{"formula": "triclinic TiGe16Si15S48", "sg": "P1", "xc": "r²SCAN+D4", "net magnetization [μB per atom]": 0.00}
{"formula": "tetragonal V2Fe3", "sg": "I4/mmm", "xc": "r2SCAN", "ΔEf [eV/atom]": -0.10}
{"formula": "monoclinic CdZn3Hg2S5Se", "sg": "Cm", "xc": "PBEsol", "min. optical phonon freq. at Γ (imag. as negative) [cm⁻¹]": 16.79}
{"formula": "orthorhombic CuSi", "sg": "Immm", "xc": "r2SCAN", "plasma frequency ωp [eV]": 6.49, "root-mean-square Fermi velocity [×10⁵ m/s]": 9.65, "figure of merit ρ0λ [×10⁻¹⁶ Ω m²]": 12.0, "minimum plasma energy ħω_p [eV]": 6.28, "largest principal plasma frequency [eV]": 6.60, "resistivity scaling figure of merit ρλ for the best axis [×10⁻¹⁶ Ω m²]": 10.9}
{"formula": "Ba3SrMg4", "sg": "P4/mmm", "case": "+3% uniaxial strain along [001], other dimensions held", "xc": "r²SCAN-L", "electronic density of states near the Fermi level (within about 0.2 eV) [states/eV per atom]": 0.936}
{"formula": "tetragonal Ag2BeGeSe4", "sg": "I-4", "case": "antimony atom occupying a germanium lattice site, at the chemical potential limit most favorable to the defect", "xc": "r²SCAN with HSE06 band edges", "E_form (EF at midgap) [eV]": 0.92}
{"formula": "α-quartz-type gallium orthoarsenate", "xc": "r²SCAN0", "theoretical E_gap [eV]": 6.79}
{"formula": "SrCaB5O9Cl·H2O", "sg": "P1", "xc": "r2SCAN", "ν of the strongest IR band [cm⁻¹]": 975, "intensity of the strongest IR band [km/mol]": 2366, "total IR intensity [km/mol]": 17135, "maximum polar-mode LO frequency ωLO [cm⁻¹]": 3504}